According to r2SCAN, the oxygen 1s core state in tetragonal ZrSiO4 (No. 141) (reference: IrO2, in space group 136) has a core-level-to-VBM binding energy difference of 528.53 eV, a XPS chemical shift of -1.47 eV, an initial-state contribution to the core-level shift of -3.67 eV and a core-level shift due to final-state effects of 2.20 eV.
According to HSE06, the vanadium 2p3/2 core state in gurimite (Ba3V2O8) has a core-level-to-VBM binding energy difference of 513.56 eV.
According to HSE06, the germanium 3d5/2 core state in orthorhombic ordered Sn0.875Ge0.125O2 (No. 71) has a core-level-to-VBM binding energy difference of 28.55 eV.
At the HSE06 level, the oxygen 1s core state in trirutile-type NiSb2O6 shows a core-level-to-VBM binding energy difference of 527.34 eV.